Simulation summary

Crystal & Symmetry & Method & Contrast for dense lines and spaces on the mask [%] & Mask-induced best-focus difference between two pitches [nm] \\
\hline
orthorhombic Ba$_3$Sn$_4$Bi & Cmc2$_1$ & Meep, on r²SCAN+rVV10 & 93.1 & 15.0 \\
chalcopyrite CdSnSb$_2$ & - & Meep, on r²SCAN+rVV10 & 92.9 & 15.2 \\